First-principles data

orthorhombic Li₅ON (Imm2) by DFT (r2SCAN) -> unit cell volume (Z = 2) 159.6 Å³